Computed values

Calculations on chalcopyrite CuGaTe2 (I-42d) (+1.5% uniaxial strain along [100]) with HSE06 hybrid DFT yield an average electron effective mass of 0.10 m₀.
With N12, we obtain for PbGeTeO6 (11-20) (P312, #149) (7.7 Å slab) (remark: doubtful: it includes the strain energy of another functional's geometry) a specific surface energy of 0.89 J m-2.
Calculations on Ru2P deposited on AlAs(001) with r2SCAN meta-GGA yield an energy per unit interface area of 1.01 J m-2.
Calculations on Sn2CeLaNa2 (P-6m2, #187) with r2SCAN meta-GGA yield an absolute value of the spin moment μS at the Ce site (SOC included) of 1.03 μ_B.
Calculations on Y3BSe6 (Cmc2_1, #36) with r²SCAN with spin–orbit coupling yield a VB spin splitting of 0.00 meV, a k-linear spin-splitting coefficient of the valence band of 0.06 eV Å and an energy separation of the spin-split conduction bands of 0.00 meV.
Calculations on InGa2Te3 (C2/m) with r²SCAN+rVV10 yield a bulk-to-shear modulus ratio of 1.69, a longitudinal sound velocity vL of 2.70 km/s, a shear sound velocity of 1.56 km/s, a mean acoustic wave velocity of 1.73 km/s, a Debye temperature TD of 162 K and a minimum lattice thermal conductivity of 0.32 W/(m·K).
Calculations on PaFr5O5 (C2/m, #12) with r²SCAN+rVV10 yield a mean Fr Bader volume of 37.6 Å3, a mean Pa Bader volume of 17.5 Å3 and a mean O Bader volume of 16.9 Å3.
With r²SCAN+rVV10, we obtain for Cm2Sb (I4/mmm) an antimony electric field gradient (Vzz) of -0.49 ×10²¹ V/m², a η of the EFG at Sb of 0.00, a magnitude of CQ(Sb) of 6.42 MHz and a highest zero-field quadrupole resonance frequency of the Sb nuclei of 1.93 MHz.
With r²SCAN+SOC, we obtain for Zn-site Cd (Cd_Zn) in Zn2LaBaSi2 (P-3m1, #164) (1/8 substitution) a DOS within ~0.4 eV of EF of 0.473 states/eV per atom.
With r2SCAN meta-GGA, we obtain for AlCa (Pmmn, #59) an average volume per atom of 26.1 Å³ per atom.
Calculations on Li on Ca's site in Sr2CaMoO6 (P21/c) with r²SCAN with HSE06 band edges yield a photoluminescence linewidth at 300 K for recombination of a conduction-band electron with the defect in charge state 0 of 0.70 eV.
With r2SCAN meta-GGA, we obtain for Be12Au (I4/mmm, #139) an average interband contribution to Im(ε) in the 800–2500 nm range of 27.